At the DFT-PBEsol level, Co3Pt4Cu5 (P3m1) (ε_[11-20] = -1.5%, uniaxial) shows an a-axis length of 2.636 angstrom, a lattice constant c of 25.39 angstrom, a ρ of 14.00 g/cm3, a mean nearest-neighbour distance of 2.508 angstrom, a minimum first-shell distance around Co of 2.382 angstrom and a longest Co–X distance (X = first-shell neighbor) of 2.636 angstrom.
At the r²SCAN+DMFT at 600 K with a fixed double counting level, MnAl2Si (P6_3/mmc) shows a minimum of the magnetic-ion character at the VBM and at the CBM (DMFT, 0 if gapless or if the gap is set by a wide band) of 0.00 %.
According to DFT-r2SCAN, Ba2Pd4AuSb3 (P-4m2) has a Ba 5d PDOS at E_F (states/eV/Ba atom) of 0.41, a Pd 4d PDOS at E_F (states/eV/Pd atom) of 0.33, an Au 5d PDOS at E_F (states/eV/Au atom) of 0.094, a Sb 5s PDOS at E_F (states/eV/Sb atom) of 0.036 and a Sb 5p PDOS at E_F (states/eV/Sb atom) of 0.59.
According to DFT-r2SCAN, Zr2Pd9Sn (P4/mmm) has a formation enthalpy of -0.73 eV/atom.
At the HSE06 + SOC level, p-type carriers in Ba10(PO4)6S (P-3) (remark: The holes are so heavy that they may hop rather than move in bands, which the calculation assumes) shows a S (600 K, doping 1e+18 cm⁻³) of 738 μV/K, a S (600 K, doping 1e+19 cm⁻³) of 539 μV/K, a S (600 K, doping 1e+20 cm⁻³) of 340 μV/K and a S (600 K, doping 1e+21 cm⁻³) of 128 μV/K.
At the r²SCAN with HSE06 band edges level, F on O's site in SrIn2O4 (Pnma) (site 4c at 0.48 0.25 0.28) (remark: further charges may be stable) shows a (0/+1) thermodynamic transition level above the valence band edge of 3.44 eV and a (0/+1) thermodynamic transition level below the conduction band edge of 0.02 eV.
At the DFT-r2SCAN level, CdGaSbS (Pmn21) shows a formation enthalpy of -0.50 eV/atom.
According to DFT-r2SCAN, TaNiPtCu (I-4m2) has a number of electrons in occupied 3d states per Cu atom of 9.7 and a normalized first moment of the occupied Cu 3d projected density of states about E_F of -3.71 eV.
According to r²SCAN+rVV10, Ga4SnSe7 (Pc) has a 11 component of the elastic stiffness tensor in Voigt notation of 79.7 GPa, a 12 component of the elastic stiffness tensor in Voigt notation of 18.5 GPa, a 13 component of the elastic stiffness tensor in Voigt notation of 12.5 GPa, a 22 component of the elastic stiffness tensor in Voigt notation of 60.0 GPa, a 23 component of the elastic stiffness tensor in Voigt notation of 14.6 GPa and a 33 component of the elastic stiffness tensor in Voigt notation of 65.8 GPa.
At the r²SCAN+rVV10 level, Cs2RhVS4 (Fddd) shows an energy above the convex hull of 69 meV/atom, a cohesive energy (E_coh) of 4.24 eV/atom and a ρ of 3.91 g/cm3.
According to r²SCAN+rVV10, ordered In0.5Al0.5Sb (I-42d) has a shear elastic modulus of 27 GPa and a Young's modulus of elasticity of 69 GPa.
According to DFT-r2SCAN, TaRuRhGa (I-4m2) has a ρλ figure of merit along the worst transport axis of 126 ×10⁻¹⁶ Ω m².